Q: What does DFT-r2SCAN give for PtAc2 (space group Pnma)?
A: The net moment per formula unit is 0.00 μB.

Q: What does HSEsol give for Au5PtCoFe (space group Pmm2) (remark: another spin order may be lower)?
A: The net moment per formula unit is 5.84 μB.

Q: What does MS1 give for IrCeGe3 (space group I4mm) (remark: other calculations of this phase find no net moment)?
A: The net moment per formula unit is 0.96 μB.

Q: What does DFT-r2SCAN give for GdTiGe (space group I4/mmm)?
A: The net moment per formula unit is 9.02 μB.

Q: What does DFT (LDA) give for AlNiRh2 (space group Fm-3m)?
A: The net moment per formula unit is 1.44 μB.

Task: estimate the MS2 result for NdAlGe (space group I41md) (remark: other calculations of this phase find no net moment).
Answer: net moment per formula unit 3.29 μB

Task: estimate the r2SCAN+U+rVV10 result for Co2KSbCl8 (space group R-3).
Answer: net moment per formula unit 0.00 μB

Q: What does rev-vdW-DF2 give for MnHgH6 (space group C2/m) (remark: another spin order may be lower)?
A: The net moment per formula unit is 2.83 μB.

Task: estimate the DFT-r2SCAN result for CoPaC2 (space group P4/nmm).
Answer: net moment per formula unit 0.00 μB

Task: estimate the DFT-r2SCAN result for NiTa2H3 (space group Fd-3m).
Answer: net moment per formula unit 0.00 μB

Q: What does DFT-PBEsol give for Co5Ni (space group Cmmm)?
A: The net moment per formula unit is 8.64 μB.

Q: What does DFT-r2SCAN give for ThIr2 (space group Fd-3m)?
A: The net moment per formula unit is 0.00 μB.

Task: estimate the DFT-r2SCAN result for Co2TlBiO6 (space group P4mm).
Answer: net moment per formula unit 0.00 μB

Task: estimate the DFT-r2SCAN result for Co4MnY (space group Cmmm).
Answer: net moment per formula unit 9.88 μB

Task: estimate the vdW-DF3-opt2 result for CoP (space group Pnma).
Answer: net moment per formula unit 0.00 μB

Q: What does BEEF-vdW give for Rh6MnTa (space group P4/mmm) (remark: other calculations of this phase find no net moment)?
A: The net moment per formula unit is 3.33 μB.